Simulation summary

r2SCAN+D3(BJ) gives monoclinic C6H4BrNO (P2_1) a unit cell volume of 308.6 Å³ and a number of atoms in the cell of 26.